Calculations on Ti30Nb6WN39 in P-31m with r2SCAN meta-GGA yield a total spin moment of 0.00 μB/formula unit.
Calculations on Hf5Tl2C3 in R-3m with r2SCAN meta-GGA yield a total spin moment of 0.00 μB/formula unit.
Calculations on Ba4Sc3O10 in I4/mmm with r2SCAN meta-GGA yield a total spin moment of 3.00 μB/formula unit.
Calculations on antiperovskite Mn3ZnN in Pm-3m with r2SCAN meta-GGA (remark: the magnetic order is undecided) yield a total spin moment of 10.26 μB/formula unit.
Calculations on NbPtGe in Pnma with r2SCAN meta-GGA yield a total spin moment of 0.00 μB/formula unit.
With r2SCAN+rVV10, we obtain for KBa2As5 in Cmc21 a total spin moment of 0.00 μB/formula unit.
Calculations on TiTaMoCo in Imm2 with r2SCAN meta-GGA (remark: another spin order may be lower) yield a total spin moment of 1.39 μB/formula unit.
With r2SCAN+rVV10, we obtain for Cs2NaRhF6 in Fm-3m a total spin moment of 0.00 μB/formula unit.
With r2SCANh, we obtain for wurtsalt ZnZrN2 a total spin moment of 0.00 μB/formula unit.
Calculations on Co2GaGe in Fm-3m with rev-vdW-DF2 yield a total spin moment of 1.22 μB/formula unit.
Calculations on Ac3GeSe2 in Immm with r2SCAN+rVV10 yield a total spin moment of 0.00 μB/formula unit.
With DFT (PBEsol), we obtain for LuMgHf2N4 in Imma a total spin moment of 0.00 μB/formula unit.
With HSE06 hybrid DFT, we obtain for Sb2O3 in Pnma a total spin moment of 0.00 μB/formula unit.
With r2SCAN+D3, we obtain for Fe2P in P-62m a total spin moment of 3.1 μB/formula unit.
Calculations on Ca2InCl5 in Cmcm with r2SCAN+rVV10 yield a total spin moment of 0.00 μB/formula unit.
With r2SCAN meta-GGA, we obtain for VRuP2 in P-3m1 a total spin moment of 0.00 μB/formula unit.
With HSEsol, we obtain for Mg2ZnTe3 in Cc a total spin moment of 0.00 μB/formula unit.
Calculations on ThMoSi2 in Pnma with r2SCAN+rVV10 yield a total spin moment of 0.00 μB/formula unit.
Calculations on Sn2GeAs4 in Pc with r2SCAN+rVV10 yield a total spin moment of 0.00 μB/formula unit.
Calculations on Hf2Mo2N in Pmmm with r2SCAN meta-GGA yield a total spin moment of 0.00 μB/formula unit.
Calculations on magnesium dicarbide in P42/mnm with r2SCAN meta-GGA yield a total spin moment of 0.00 μB/formula unit.
Calculations on Ni4Cu2Be3Si3 in P-3m1 with r2SCAN meta-GGA yield a total spin moment of 0.00 μB/formula unit.
With r2SCAN meta-GGA, we obtain for CrPd3Au4 in Immm a total spin moment of 0.00 μB/formula unit.
With r2SCAN meta-GGA, we obtain for CrPd6Au5 in Immm a total spin moment of 0.00 μB/formula unit.